Computed values

crystal, space group, case, method, remark, result, experiment
cubic hafnium oxide (111)/zirconium germanate (112) heterojunction, -, -, r²SCAN+rVV10 with HSE06 band edges, -, valence-band offset (film minus the substrate) 0.41 eV; conduction-band offset (film minus the substrate) 0.02 eV, -
ZrVN2, P3m1, ε_biax = +1% in the (0001) plane, r2SCAN, -, calculated bandgap 0.0 eV, -
BaV2PdO8, P-3, "+2% (11-20) biaxial strain, out-of-plane dimension fixed", PBEsol, -, lowest optical phonon frequency at Γ (imaginary shown as negative) 53.99 cm⁻¹; average ε_∞ 5.595; direction-averaged n(0) 2.365, -
Mn3Al4, C2/m, -, r2SCAN, -, shear modulus of elasticity 64.6 GPa; elastic modulus 150 GPa; Poisson coefficient 0.16; ρ 4.49 g cm⁻³; bulk modulus B 69.8 GPa; elastic anisotropy index Aᵁ 1.2, -
GdHO, F-43m, -, r2SCAN, -, closest Gd–H contact distance 2.32 Å; closest Gd–O contact distance 2.32 Å, -
Ba2ZnSc(BO3)3, P-1, at 600 K, r2SCAN, -, median mean free path of heat-carrying phonons 21 nm; median group velocity v_g of the heat carriers 2.7 km s⁻¹; thermal-conductivity-weighted median phonon lifetime 5.8 ps, -
rock-salt CaO, Fm-3m, -, AM05, -, elastic stiffness constant C33 217 GPa; elastic stiffness constant C44 77.8 GPa; elastic stiffness constant C66 77.8 GPa, C44 = 80.6 GPa (cubic)
Co2CrS4, Imma, -, r2SCAN, -, energy offset ΔE to the next same-spin valence band 0.18 eV, -
LaBiO2Te, I4mm, -, r²SCAN + spin-orbit coupling, "The undoped crystal's own electrons and holes change the coefficient by 10 μV/K or more up to 10¹⁸ per cm³ at 600 K and up to 10¹⁹ at 900 K, and the second set's often at heavier doping and lower temperature too. Those values hang on the gap, and on giving electrons and holes the same relaxation time. r2SCAN usually makes a gap too narrow. HSE06 gives these bands a gap of 1.01 eV", "intrinsic electrical conductivity in the a direction divided by the relaxation time at 600 K 0.0081 ×10¹⁸ per Ω m s; intrinsic electrical conductivity in the a direction divided by the relaxation time at 900 K 0.18 ×10¹⁸ per Ω m s; σ_c/τ (undoped, 600 K) 0.0015 ×10¹⁸ per Ω m s; σ_c/τ (undoped, 900 K) 0.043 ×10¹⁸ per Ω m s", -
MgFePt6, P4/mmm, -, r2SCAN, -, "lightness (L*) 85; CIELAB a* 1; colour coordinate b* 3; CIE 1976 a,b chroma 3", -
Tl2PtNp3O12, R-3m, -, r²SCAN shifted to the HSE06 gap, -, ordinary refractive index at 589 nm 2.41; refractive index at 589 nm for light polarized along c 2.51, -
C2H8Br3CuNO, P-1, -, r²SCAN+rVV10, -, hole effective mass m_h* at 15° from [001] 8.3 m_0; hole effective mass m_h* at 4° from [100] 38 m_0, -
Zr2PdPt5, Pbam, -, r2SCAN, -, "lightness (L*) 81; CIELAB a* 1; colour coordinate b* -2; CIE 1976 a,b chroma 3", -
AgPb4O4Cl(110) surface, P4/n, "Pb-terminated, with O beneath", r²SCAN+rVV10, -, surface formation energy 0.6 J m-2, -
Ti5Pd4P4, I4/m, -, r2SCAN, -, electronic density of states at the Fermi level N(E_F) 0.58 per eV per atom, -
AgPtF5, C2/c, holes, HSE06 + spin-orbit coupling, "The holes are so heavy that they may hop rather than move in bands, which the calculation assumes", Seebeck coefficient at 300 K and a carrier concentration of 1e+18 cm⁻³ 744 μV K⁻¹; Seebeck coefficient at 300 K and a carrier concentration of 1e+19 cm⁻³ 546 μV K⁻¹; Seebeck coefficient at 300 K and a carrier concentration of 1e+20 cm⁻³ 348 μV K⁻¹; Seebeck coefficient at 300 K and a carrier concentration of 1e+21 cm⁻³ 151 μV K⁻¹, -
Mn2(AsO4)(OH), Pnnm, -, r²SCAN+U, -, vibrational free energy at 50 K 94 meV/atom; vibrational free energy at 100 K 92 meV/atom; vibrational free energy at 200 K 82 meV/atom; vibrational free energy at 298 K 66 meV/atom; vibrational free energy at 600 K -19 meV/atom; vibrational free energy at 1000 K -183 meV/atom, -
MgCu5, R32, -, MS2, -, ρ 7.72 g cm⁻³; total density of states (TDOS) at E_F 0.30 per eV per atom, -
Sc3NbMn4, Pmmm, -, MACE-MPA-0 (machine-learned potential), without LO-TO splitting, ω_max(Γ) 189 cm⁻¹, -
Ga3GeS4, P3m1, -, r2SCAN, -, heat of formation -0.5 eV atom⁻¹, -
Pb0.943Cd0.057Te, Fm-3m, substitutionally disordered alloy, r²SCAN+rVV10, -, mean nearest-neighbor Pb–Te bond distance 3.24 Å; mean nearest-neighbor Cd–Te bond distance 3.10 Å, -
InGa2SbN4, R3m, -, GFN1-xTB (tight binding), -, lowest optical phonon frequency at Γ (imaginary shown as negative) -70.74 cm⁻¹, -
Y2Ir4AlSn3, P-4m2, -, r2SCAN, -, shear modulus of elasticity 19.5 GPa; elastic modulus 56.1 GPa; Poisson coefficient 0.44; ρ 10.9 g cm⁻³; bulk modulus B 146 GPa, -
Bi2Te2S on TiNBr, -, -, HSE06 with r²SCAN's spin-orbit shift, "unreliable, as it has next to no gap", calculated band gap of the bottom layer 1.60 eV, -
Rb2In2As2O7, P-3m1, -, HSE06, -, calculated smallest direct gap 4.31 eV; calculated band gap in the presence of spin-orbit coupling 4.31 eV, -
RhCu2Zn, I-4m2, -, r2SCAN, -, "bare conduction-electron plasma energy E_p 5.82 eV; minimum principal-axis bare plasma energy ħω_p,min 5.39 eV; position of the lowest plasmon resonance 11.70 eV; quasi-static Q_LSPR (−ε_1/ε_2) at 633 nm 0.22; solar absorptance at zero transmittance 38 %; daylight transmittance of a 10 nm film 24 %", -
CrIrAl2, Fm-3m, -, r2SCAN, -, site-resolved magnetic moment (Cr) 3.08 μB, -
ordered Mg0.5Cd0.5Sn0.5Ge0.5P2, I-4, -, HSE06, -, calculated smallest direct gap 1.98 eV; calculated band gap in the presence of spin-orbit coupling 1.96 eV; ρ 3.96 g cm⁻³; formation energy with respect to competing phases 5 meV/atom, -
Ni3InSi2, P6/mmm, -, PBEsol+DMFT, -, max. long-lived d moment (PM state) 0.028 μB; max. instantaneous d moment 0.965 μB; mass enhancement m*/m 1.131, -
C22H15F2O6P, P1, -, HSE06+D3(BJ), doubtful, harmonic mean of the directional hole effective masses 2.412 m_0, -
NiMnTe4, P2/m, -, r²SCAN+rVV10, -, logarithmic derivative of the magnetic moment with respect to volume 0.62; bulk modulus B 40.8 GPa, -
BeMg2Zn2Te5, R3m, +1.2% uniaxial strain along [1-100], DSH, -, "calculated direct gap E_g,dir 3.100 eV", -